DFT results

| Crystal | Symmetry | Method | Result |
|---|---|---|---|
| Ir2AuZn8 | Cmmm | DFT-r2SCAN | unscreened Drude plasma energy 4.92 eV; lowest principal unscreened plasma frequency 4.28 eV; first (lowest) plasmon energy 14.54 eV; quasi-static Q_LSPR (−ε1/ε2) at 633 nm 0.46; solar absorptivity of the opaque material 36 %; fraction of daylight transmitted by a 10-nm-thick film 30 % |
| YZr2Ga | Cmcm | DFT-r2SCAN | unscreened Drude plasma energy 2.97 eV; lowest principal unscreened plasma frequency 2.23 eV; first (lowest) plasmon energy 14.09 eV; quasi-static Q_LSPR (−ε1/ε2) at 633 nm 0.36; solar absorptivity of the opaque material 40 %; fraction of daylight transmitted by a 10-nm-thick film 33 % |
| BiSc4N2S | P-6m2 | DFT-r2SCAN | unscreened Drude plasma energy 3.85 eV; lowest principal unscreened plasma frequency 1.69 eV; first (lowest) plasmon energy 14.95 eV; quasi-static Q_LSPR (−ε1/ε2) at 633 nm 0.24; solar absorptivity of the opaque material 45 %; fraction of daylight transmitted by a 10-nm-thick film 47 % |
| Y2CuZn2 | C2/m | DFT-r2SCAN | unscreened Drude plasma energy 2.93 eV; lowest principal unscreened plasma frequency 2.39 eV; first (lowest) plasmon energy 12.80 eV; quasi-static Q_LSPR (−ε1/ε2) at 633 nm 0.67; solar absorptivity of the opaque material 37 %; fraction of daylight transmitted by a 10-nm-thick film 35 % |
| TaPt4Be3 | P4/mmm | DFT-r2SCAN | unscreened Drude plasma energy 5.58 eV; lowest principal unscreened plasma frequency 4.96 eV; quasi-static Q_LSPR (−ε1/ε2) at 633 nm 0.08; solar absorptivity of the opaque material 40 %; fraction of daylight transmitted by a 10-nm-thick film 22 %; width of the hyperbolic frequency range 0.00 eV |
| PtCu2Au8 | C2/m | DFT-r2SCAN | unscreened Drude plasma energy 7.28 eV; lowest principal unscreened plasma frequency 7.18 eV; quasi-static Q_LSPR (−ε1/ε2) at 633 nm 0.71; solar absorptivity of the opaque material 28 %; fraction of daylight transmitted by a 10-nm-thick film 35 %; width of the hyperbolic frequency range 0.00 eV |
| Dy3Ni6Ga2 | Im-3m | DFT-r2SCAN | unscreened Drude plasma energy 2.19 eV; first (lowest) plasmon energy 14.57 eV; quasi-static Q_LSPR (−ε1/ε2) at 633 nm 0.55; solar absorptivity of the opaque material 38 %; fraction of daylight transmitted by a 10-nm-thick film 22 %; interband ε2 averaged over 800–2500 nm 47 |
| Ba3Mg4Ag4 | Immm | DFT-r2SCAN | unscreened Drude plasma energy 3.11 eV; lowest principal unscreened plasma frequency 2.50 eV; first (lowest) plasmon energy 8.22 eV; quasi-static Q_LSPR (−ε1/ε2) at 633 nm 0.91; solar absorptivity of the opaque material 31 %; fraction of daylight transmitted by a 10-nm-thick film 39 % |
| Sr2Ir4ZnSn3 | P-4m2 | DFT-r2SCAN | unscreened Drude plasma energy 3.51 eV; lowest principal unscreened plasma frequency 2.95 eV; first (lowest) plasmon energy 13.09 eV; quasi-static Q_LSPR (−ε1/ε2) at 633 nm 0.13; solar absorptivity of the opaque material 42 %; fraction of daylight transmitted by a 10-nm-thick film 26 % |
| Nb5Sn2Ge | I4/mcm | DFT-r2SCAN | unscreened Drude plasma energy 3.10 eV; lowest principal unscreened plasma frequency 2.90 eV; first (lowest) plasmon energy 19.08 eV; solar absorptivity of the opaque material 43 %; fraction of daylight transmitted by a 10-nm-thick film 22 %; width of the hyperbolic frequency range 0.00 eV |
| β-TiFeH | Pmma | DFT-r2SCAN | unscreened Drude plasma energy 3.91 eV; lowest principal unscreened plasma frequency 3.64 eV; first (lowest) plasmon energy 12.66 eV; solar absorptivity of the opaque material 47 %; fraction of daylight transmitted by a 10-nm-thick film 26 %; width of the hyperbolic frequency range 0.00 eV |
| Hf6VAs2 | P-62m | DFT-r2SCAN | unscreened Drude plasma energy 2.28 eV; lowest principal unscreened plasma frequency 2.21 eV; first (lowest) plasmon energy 18.90 eV; quasi-static Q_LSPR (−ε1/ε2) at 633 nm 0.02; solar absorptivity of the opaque material 43 %; fraction of daylight transmitted by a 10-nm-thick film 22 % |
| WPt12Zn3 | P4/mmm | DFT-r2SCAN | unscreened Drude plasma energy 3.68 eV; lowest principal unscreened plasma frequency 2.66 eV; quasi-static Q_LSPR (−ε1/ε2) at 633 nm 0.29; solar absorptivity of the opaque material 34 %; fraction of daylight transmitted by a 10-nm-thick film 15 %; width of the hyperbolic frequency range 0.00 eV |
| Y4AgAu2 | R-3m | DFT-r2SCAN | unscreened Drude plasma energy 2.79 eV; lowest principal unscreened plasma frequency 2.41 eV; first (lowest) plasmon energy 11.90 eV; quasi-static Q_LSPR (−ε1/ε2) at 633 nm 0.75; solar absorptivity of the opaque material 42 %; fraction of daylight transmitted by a 10-nm-thick film 53 % |
| MgPd7Te2 | I4/mmm | DFT-r2SCAN | unscreened Drude plasma energy 3.52 eV; lowest principal unscreened plasma frequency 3.44 eV; quasi-static Q_LSPR (−ε1/ε2) at 633 nm 0.38; solar absorptivity of the opaque material 38 %; fraction of daylight transmitted by a 10-nm-thick film 23 %; width of the hyperbolic frequency range 0.00 eV |
| La4Ag2ZnAl | R-3m | DFT-r2SCAN | unscreened Drude plasma energy 3.17 eV; first (lowest) plasmon energy 4.84 eV; spectral width of the transmission window above the plasmon 0.00 eV; quasi-static Q_LSPR (−ε1/ε2) at 633 nm 0.18; solar absorptivity of the opaque material 40 %; fraction of daylight transmitted by a 10-nm-thick film 26 % |
| Sc3AgZn8 | R3m | DFT-r2SCAN | unscreened Drude plasma energy 3.23 eV; lowest principal unscreened plasma frequency 2.76 eV; first (lowest) plasmon energy 12.59 eV; quasi-static Q_LSPR (−ε1/ε2) at 633 nm 0.60; solar absorptivity of the opaque material 36 %; fraction of daylight transmitted by a 10-nm-thick film 29 % |
| La2Pd3CuZn4 | P-4m2 | DFT-r2SCAN | unscreened Drude plasma energy 4.82 eV; lowest principal unscreened plasma frequency 3.96 eV; first (lowest) plasmon energy 11.20 eV; quasi-static Q_LSPR (−ε1/ε2) at 633 nm 0.56; solar absorptivity of the opaque material 33 %; fraction of daylight transmitted by a 10-nm-thick film 32 % |
| Pd9PtAl2 | P4/mmm | DFT-r2SCAN | unscreened Drude plasma energy 3.87 eV; lowest principal unscreened plasma frequency 3.43 eV; quasi-static Q_LSPR (−ε1/ε2) at 633 nm 0.65; solar absorptivity of the opaque material 31 %; fraction of daylight transmitted by a 10-nm-thick film 24 %; width of the hyperbolic frequency range 0.00 eV |
| MgTi4Rh5 | P4/mmm | DFT-r2SCAN | unscreened Drude plasma energy 4.21 eV; lowest principal unscreened plasma frequency 1.74 eV; first (lowest) plasmon energy 11.51 eV; solar absorptivity of the opaque material 45 %; fraction of daylight transmitted by a 10-nm-thick film 28 %; width of the hyperbolic frequency range 0.00 eV |
| Ca3YPd8 | R3m | DFT-r2SCAN | unscreened Drude plasma energy 3.61 eV; lowest principal unscreened plasma frequency 3.46 eV; first (lowest) plasmon energy 8.79 eV; quasi-static Q_LSPR (−ε1/ε2) at 633 nm 0.32; solar absorptivity of the opaque material 40 %; fraction of daylight transmitted by a 10-nm-thick film 29 % |
| Mg6Pd5Sb | Immm | DFT-r2SCAN | unscreened Drude plasma energy 5.02 eV; lowest principal unscreened plasma frequency 4.79 eV; first (lowest) plasmon energy 13.64 eV; quasi-static Q_LSPR (−ε1/ε2) at 633 nm 0.76; solar absorptivity of the opaque material 29 %; fraction of daylight transmitted by a 10-nm-thick film 29 % |
| Nb2V3Ru | R-3m | DFT-r2SCAN | unscreened Drude plasma energy 3.86 eV; lowest principal unscreened plasma frequency 3.64 eV; first (lowest) plasmon energy 10.08 eV; solar absorptivity of the opaque material 38 %; fraction of daylight transmitted by a 10-nm-thick film 11 %; width of the hyperbolic frequency range 0.00 eV |
| VFeCu | Cmcm | DFT-r2SCAN | unscreened Drude plasma energy 4.44 eV; lowest principal unscreened plasma frequency 3.20 eV; first (lowest) plasmon energy 14.72 eV; solar absorptivity of the opaque material 42 %; fraction of daylight transmitted by a 10-nm-thick film 23 %; width of the hyperbolic frequency range 0.00 eV |